With DFT-r2SCAN, we obtain for V$_{3}$Cr$_{7}$ (space group C2/m, #12) a formation enthalpy of 0.03 eV atom⁻¹.

Calculations on GdNiIn$_{2}$ (space group Cmcm, #63) with DFT-r2SCAN yield a formation enthalpy of -0.51 eV atom⁻¹.

With SevenNet-0+D3(BJ) (machine-learned potential), we obtain for K2La2SSe3 (space group P3m1) a formation enthalpy of -1.91 eV atom⁻¹.

Calculations on ZrNb$_{2}$WSe$_{8}$ (space group Pmm2, #25) with r²SCAN+rVV10 yield a formation enthalpy of -0.95 eV atom⁻¹.

Calculations on MnFe$_{3}$F$_{10}$ (space group P1, #1) with r²SCAN+U yield a formation enthalpy of -2.65 eV atom⁻¹.

With DFT-r2SCAN, we obtain for Ba$_{2}$MgO$_{3}$ (space group P-3m1, #164) a formation enthalpy of -2.52 eV atom⁻¹.

With DFT-r2SCAN, we obtain for Sc$_{4}$Ru$_{5}$Al (space group P4/mmm, #123) a formation enthalpy of -0.57 eV atom⁻¹.

With DFT (LDA), we obtain for monoclinic Ag$_{2}$CO$_{3}$ (remark: doubtful: it includes the strain energy of another functional's geometry) a formation enthalpy of -0.94 eV atom⁻¹. In experiments on Ag2CO3 (P21/m), the formation enthalpy is -506.14 kJ/mol (298 K).

Calculations on WPbO$_{4}$ (space group P2$_{1}$3, #198) with optB86b-vdW (remark: doubtful: it includes the strain energy of another functional's geometry) yield a formation enthalpy of -2.02 eV atom⁻¹. Experimentally, WPbO4 (I41/a) has a formation enthalpy of -1122 kJ/mol (298 K).

Calculations on Al₂SSeTe (space group Cm, no. 8) with vdW-DF2 yield a formation enthalpy of -0.94 eV atom⁻¹.

Calculations on ZrSnTe (space group P4/nmm, #129) with r²SCAN+rVV10 yield a formation enthalpy of -0.83 eV atom⁻¹.

Calculations on Dy2O2Te (space group I4/mmm) with DFT-r2SCAN yield a formation enthalpy of -3.30 eV atom⁻¹.